* AgCu6VMo5O24 in P1, gap: HSE06, wavelength: 589, thickness: 30: an independent-particle absorption spectrum (r²SCAN+U, shifted to HSE06's gap) theoretical height of the onset of absorption above the band gap 0.03 eV, refractive index at 589 nm 2.26, birefringence at 589 nm 0.158
* GaInZnTe₄ in I4̄, gap: own, wavelength: 589, thickness: 500: DFT (r2SCAN) theoretical height of the onset of absorption above the band gap 0.05 eV, theoretical Kane energy of the transition across the least direct gap 5.52 eV, refractive index at 589 nm 3.39, birefringence at 589 nm 0.054
* Ti₃HfO₈ in P2/c: an independent-particle absorption spectrum (r²SCAN, shifted to HSE06's gap) theoretical height of the onset of absorption above the band gap 0.14 eV, birefringence at 589 nm 0.151, refractive index at 589 nm 2.37